* Be2HgZnTe4 (space group Cm): MACE-MPA-0+D3(BJ) (machine-learned potential) unit cell volume 427.6 Å³, number of atoms in the cell 16, volume per atom 26.72 Å³
* NaB3O5 (space group P21/c, no. 14): BLYP cell volume V 1284 Å³, number of formula units Z 12
* Sc6SbSe5 (space group C2/m): r2SCAN+rVV10 volume of the conventional unit cell 503.3 Å³, number of formula units Z 2, volume per atom 20.97 Å³
* intermetallic LaRu2RhGa4 (space group R-3m, no. 166): DFT (r2SCAN) cell volume V (hexagonal axes, Z = 3) 415.2 Å³, volume per atom 17.30 Å³
* intermetallic RuPt8 (space group I4/mmm, no. 139): DFT (r2SCAN) unit cell volume (18 atoms) 274.7 Å³, volume per atom 15.26 Å³
* K2H4CoS2O10 (space group P-1, no. 2): N12 unit cell volume (19 atoms) 220.4 Å³, volume per atom 11.60 Å³
* GeCl4 (space group I-42m): rVV10 unit-cell volume (10 atoms) 280.4 Å³
* SrIrGe2As (space group I4mm, no. 107): DFT (r2SCAN) unit-cell volume 203.8 Å³, number of atoms in the cell 10
* Ba3As2P (space group P-62m, no. 189): rMS-RPBEl unit-cell volume 433.6 Å³, number of formula units Z 2
* Mo4S3Se4Te (space group P3m1, no. 156): DFT (LDA) volume of the unit cell (12 atoms) 227.3 Å³, volume per atom 18.94 Å³
* 9R-BaRuO3 (space group R-3m, no. 166): r2SCAN+rVV10 volume of the unit cell (hexagonal axes) 612.9 Å³, number of atoms in the cell 45
* MnAsO4 (space group I41md, no. 109): r2SCAN+rVV10 cell volume (Z = 4) 232.8 Å³, volume per atom 9.700 Å³
* copper indium telluride (CuInTe2) (space group R3m, no. 160): rev-vdW-DF2 cell volume (hexagonal axes) 376.9 Å³, number of atoms in the cell 12, volume per atom 31.41 Å³
* nickel zirconium silicide (Ni2ZrSi2) (space group I4/mmm, no. 139): DFT (LDA) unit cell volume 131.0 Å³, number of formula units Z 2
* Ge2S3Se (space group P-3m1, no. 164): rVV10 cell volume V 255.2 Å³, number of formula units Z 2
* orthorhombic LaTaO4: CHGNet 0.3.0 (machine-learned potential) unit cell volume 338.6 Å³, number of formula units Z 4